PBEsol gives Ra2LaAsO6 [Fm-3m] (elements: As and La) an energy of the cheapest swap of As and La of 3.82 eV.